{"formula": "CsAs2Te", "sg": "P21/m", "xc": "r²SCAN+rVV10", "formation energy [eV per atom]": -0.6}
{"formula": "BaMoAsO6", "sg": "P-31c", "xc": "OFR2", "density of states within about 0.4 eV of the Fermi level [states/eV per atom]": 0.107, "spin polarisation near the Fermi level [%]": 47.49, "largest spin moment on one atom [μB]": 0.730}
{"formula": "Bi8In3Nb4MoO28(010) slab", "sg": "P1", "xc": "r2SCAN meta-GGA", "surface energy [J/m²]": 0.8}
{"formula": "Nb3Rh2Au", "sg": "P4/mmm", "xc": "r2SCAN meta-GGA", "mean Bader charge (Nb) [e]": 1.00, "mean Bader charge (Rh) [e]": -1.03, "mean Bader charge (Au) [e]": -0.94}